DFT results

When RuLaCa2O6 (Cmc2_1) is calculated with DFT-r2SCAN, the conventional cell volume is 602.0 Å³ and the number of formula units Z is 4.
We ran DFT-PBEsol on zircon-type ScVO4 (I41/amd) and found that its conventional cell volume is 278.4 Å³ and its number of formula units Z is 4.
When α-Al2O3 (R-3c) is calculated with DFT (LDA), the conventional cell volume (hexagonal axes) is 249.6 Å³, the number of atoms in the cell is 30 and the volume per atom is 8.320 Å³.
When CaCl2-type CaBr2 is calculated with r2SCAN+D3, the conventional cell volume (Z = 2) is 193.1 Å³.
When RuNb3 (Immm) is calculated with DFT-PBEsol, the conventional cell volume (8 atoms) is 131.0 Å³ and the volume per atom is 16.38 Å³.
When LaYNiS5 (P4/nmm) is calculated with r2SCAN+rVV10, the conventional cell volume (16 atoms) is 314.7 Å³.
When NiPt2Ti3Si3 (Imm2) is calculated with DFT-HSE06, the conventional cell volume (Z = 2) is 284.4 Å³.
When 1T-TiTe2 (P-3m1) is calculated with rev-vdW-DF2, the conventional cell volume is 79.43 Å³ and the number of atoms in the cell is 3.
We ran DFT-PBEsol on PdNi3Si8 (Pm-3m) and found that its conventional cell volume (12 atoms) is 165.6 Å³.
We ran HSE06+D3 on W17MnSe36 (Amm2) and found that its conventional cell volume (Z = 2) is 2069 Å³.
We ran DFT-r2SCAN on Sc4C2SBrCl (P6_3mc) and found that its conventional cell volume (18 atoms) is 329.8 Å³.
We ran DFT-r2SCAN on Cd4PbS5 (C2/m) and found that its conventional cell volume (Z = 2) is 428.7 Å³.
When K4Li2Y3H11 (I4mm) is calculated with DFT-PBE, the conventional cell volume is 690.0 Å³, the number of formula units Z is 2 and the volume per atom is 17.25 Å³.
When ZrTl4Te4 (R-3) is calculated with r2SCAN+rVV10, the conventional cell volume (hexagonal axes) is 2701 Å³, the number of formula units Z is 9 and the volume per atom is 33.35 Å³.
When CaAg4As2 (R-3m) is calculated with DFT-r2SCAN, the conventional cell volume (hexagonal axes, Z = 3) is 417.5 Å³.
When ZrNb3O6 (R-3) is calculated with DFT-r2SCAN, the conventional cell volume (hexagonal axes, 60 atoms) is 843.6 Å³.
We ran DFT-PBE on VRu3Zr3Si2 (P-62m) and found that its conventional cell volume (Z = 1) is 146.8 Å³ and its volume per atom is 16.31 Å³.
We ran MACE-MPA-0 (machine-learned potential) on orthorhombic MoB and found that its conventional cell volume is 83.15 Å³, its number of formula units Z is 4 and its volume per atom is 10.39 Å³.
We ran PET-OMat-S (machine-learned potential) on Mn3Se2 (P4mm) and found that its conventional cell volume is 83.17 Å³ and its number of atoms in the cell is 5.
We ran PBE+D3(BJ) on Hg4STe3 (Fmm2) and found that its conventional cell volume is 1011 Å³, its number of atoms in the cell is 32 and its volume per atom is 31.60 Å³.
When BiMgO3 (R-3) is calculated with r2SCAN+D4, the conventional cell volume (hexagonal axes) is 401.0 Å³ and the number of atoms in the cell is 30.
We ran GFN1-xTB (tight binding) on AlGa3As4 (Amm2) and found that its conventional cell volume is 374.4 Å³, its number of formula units Z is 2 and its volume per atom is 23.40 Å³.
We ran DFT-PBE on NiTi3 (Pm-3n) and found that its conventional cell volume is 120.8 Å³ and its number of atoms in the cell is 8.
When Sn6SSe2Te3 (C2/m) is calculated with PET-MAD-S 1.6 (machine-learned potential), the conventional cell volume (Z = 2) is 705.7 Å³ and the volume per atom is 29.40 Å³.
We ran B3LYP on Nb2Cs3AsSe11 (Cc) and found that its conventional cell volume is 2532 Å³ and its number of formula units Z is 4.
When Tl3TeO3F (R3) is calculated with r2SCAN+rVV10, the conventional cell volume (hexagonal axes, 24 atoms) is 495.4 Å³.
When RhIr2Se8 (P-1) is calculated with PET-OMat-S (machine-learned potential), the conventional cell volume is 221.2 Å³ and the number of atoms in the cell is 11.
We ran DFT-PBE on wurtzite ZnO and found that its conventional cell volume (4 atoms) is 49.37 Å³.
We ran DFT-r2SCAN on Hf2Pb2B (P-3m1) and found that its conventional cell volume (5 atoms) is 114.8 Å³ and its volume per atom is 22.97 Å³.
We ran GFN1-xTB (tight binding) on Ti4CdCaO8 (Amm2) and found that its conventional cell volume (Z = 2) is 272.7 Å³ and its volume per atom is 9.739 Å³.
We ran DFT-r2SCAN on AgPd2Mg (Fm-3m) and found that its conventional cell volume is 253.4 Å³ and its number of atoms in the cell is 16.
When PtNaKAs2 (Cmcm) is calculated with DFT-PBEsol, the conventional cell volume (Z = 4) is 478.1 Å³ and the volume per atom is 23.90 Å³.